Simulation summary

Formula  Space group  Method  Remark  Result
HgBr3  C2  DFT-HSE06  doubtful: it relaxed to a cell whose proportions differ from the given one's by over 8%  unit cell volume (16 atoms) 679.4 Å³
Sn2Al7Ni8  No. 164  DFT-r2SCAN  -  unit cell volume 222.2 Å³; number of formula units Z 1; volume per atom 13.07 Å³
SnSr4S5  No. 87  PET-OMat-S (machine-learned potential)  -  unit cell volume 548.5 Å³; number of formula units Z 2; volume per atom 27.43 Å³
BiSc2Se  No. 166  DFT-r2SCAN  -  unit cell volume (hexagonal axes) 282.6 Å³; number of atoms in the cell 12
disodium hexachloropalladate  No. 148  r2SCAN+D3(BJ)  -  unit cell volume (hexagonal axes) 610.8 Å³; number of atoms in the cell 27; volume per atom 22.62 Å³
Ni3Cd  Pmm2  PET-OMat-S (machine-learned potential)  -  unit cell volume 52.22 Å³; number of atoms in the cell 4
Sn3SiGe4  No. 215  DFT-PBEsol  -  unit cell volume 216.8 Å³; number of formula units Z 1
PtPdNa4As4  No. 12  DFT-PBE  -  unit cell volume 465.3 Å³; number of atoms in the cell 20; volume per atom 23.27 Å³